Calculated properties

* BaScMgBi2 (space group I-4m2): r2SCAN+rVV10 EFG tensor eigenvalue V_zz for Ba -2.56 ×10²¹ V/m², η_Q(Ba) 0.05, unsigned quadrupole coupling constant (QCC) of Ba 14.6 MHz, frequency of the uppermost Ba NQR line 7.29 MHz, EFG tensor eigenvalue V_zz for Sc 0.32 ×10²¹ V/m², η_Q(Sc) 0.28
* Rb4Mg2PbSn (space group Amm2): DFT-r2SCAN EFG tensor eigenvalue V_zz for Mg -3.86 ×10²¹ V/m², η_Q(Mg) 0.11, unsigned quadrupole coupling constant (QCC) of Mg 18.6 MHz, frequency of the uppermost Mg NQR line 5.55 MHz, EFG tensor eigenvalue V_zz for Pb 8.73 ×10²¹ V/m², η_Q(Pb) 0.46
* TlAgAcBr5 (space group C2/c): r2SCAN+rVV10 EFG tensor eigenvalue V_zz for Tl 9.74 ×10²¹ V/m², η_Q(Tl) 0.75, EFG tensor eigenvalue V_zz for Ag -4.57 ×10²¹ V/m², η_Q(Ag) 0.09, EFG tensor eigenvalue V_zz for Ac -13.2 ×10²¹ V/m², η_Q(Ac) 0.79
* MnNi7As2 (space group I4/mmm): DFT-r2SCAN EFG tensor eigenvalue V_zz for Mn -0.85 ×10²¹ V/m², η_Q(Mn) 0.00, unsigned quadrupole coupling constant (QCC) of Mn 6.75 MHz, frequency of the uppermost Mn NQR line 2.03 MHz, EFG tensor eigenvalue V_zz for As 0.18 ×10²¹ V/m², η_Q(As) 0.00